Computed values

Task: estimate the DFT-PBE result for AlCu2IN2 in #119.
Answer: unit-cell volume (Z = 2) 165.3 Å³

Task: estimate the DFT-PBEsol result for C4CrV2Zr in #160.
Answer: volume of the unit cell (hexagonal axes, Z = 3) 229.2 Å³ and volume per atom 9.550 Å³

Q: What does DFT-PBE give for AlMg in #166?
A: The unit-cell volume (hexagonal axes) is 117.1 Å³ and the number of atoms in the cell is 6.

Q: What does DFT-PBE give for AgAu2Pt in #10?
A: The cell volume (12 atoms) is 206.9 Å³.

Q: What does optB88-vdW give for Ti2W3 in #166?
A: The unit cell volume (hexagonal axes) is 240.6 Å³ and the number of atoms in the cell is 15.

Task: estimate the SevenNet-0 (machine-learned potential) result for OSSc2Zr6 in #225.
Answer: unit cell volume 817.1 Å³ and number of formula units Z 4

Q: What does DFT-PBEsol give for C4Ta4V in #87?
A: The unit-cell volume is 208.1 Å³ and the number of formula units Z is 2.

Q: What does DFT-r2SCAN give for Cu2InLa2 in #127?
A: The conventional cell volume (Z = 2) is 242.8 Å³.

Task: estimate the r²SCAN+rVV10 result for Cs2SnI2Br4 in P42/mnm.
Answer: volume of the unit cell 680.9 Å³ and number of formula units Z 2

Q: What does DFT-r2SCAN give for CdKLiTe2 in #156?
A: The unit cell volume is 160.7 Å³ and the number of formula units Z is 1.

Task: estimate the PET-OMat-S+D3(BJ) (machine-learned potential) result for KRbMn2F6 in Fm-3m (remark: not the ground state).
Answer: volume of the unit cell 618.4 Å³, number of atoms in the cell 40 and volume per atom 15.46 Å³

Task: estimate the DFT-r2SCAN result for Ni15PdZn4 in #123.
Answer: volume of the unit cell 223.0 Å³ and number of atoms in the cell 20

Q: What does DFT-PBEsol give for Ni2SbZr in #194?
A: The unit cell volume is 124.1 Å³ and the number of formula units Z is 2.

Q: What does r²SCAN+rVV10 give for rock-salt LaSb in Fm-3m?
A: The conventional cell volume (8 atoms) is 278.7 Å³ and the volume per atom is 34.84 Å³.

Q: What does BEEF-vdW give for CrNi in #51?
A: The unit cell volume is 44.69 Å³, the number of formula units Z is 2 and the volume per atom is 11.17 Å³.

Task: estimate the MACE-MPA-0 (machine-learned potential) result for Fe3Co3Pd2 in P4mm.
Answer: volume of the conventional unit cell (8 atoms) 101.8 Å³ and volume per atom 12.72 Å³

Q: What does revPBE+D3 give for BIn2O12P3 in #176?
A: The unit-cell volume is 457.9 Å³, the number of atoms in the cell is 36 and the volume per atom is 12.72 Å³.

Task: estimate the AM05 result for scandium antimonide in #194.
Answer: unit-cell volume 123.3 Å³ and number of atoms in the cell 4

Q: What does DFT (LDA) give for CoGaNi2 in #123?
A: The unit cell volume (Z = 1) is 42.54 Å³.

Task: estimate the DFT (LDA) result for nickel diphosphide in #14.
Answer: unit cell volume (Z = 4) 161.0 Å³ and volume per atom 13.42 Å³

Task: estimate the DFT-r2SCAN result for RhScZr in #63.
Answer: cell volume V 227.9 Å³ and number of atoms in the cell 12

Task: estimate the MACE-MPA-0 (machine-learned potential) result for AlInPSb in #17.
Answer: cell volume 221.7 Å³ and number of formula units Z 2

Q: What does BEEF-vdW give for YAg in Pm-3m?
A: The unit cell volume is 49.28 Å³ and the number of atoms in the cell is 2.

Task: estimate the MACE-MPA-0 (machine-learned potential) result for AlAsP2Sb2 in #156 (remark: doubtful: it relaxed to a cell whose proportions differ from the given one's by over 8%).
Answer: unit-cell volume 174.0 Å³ and number of atoms in the cell 6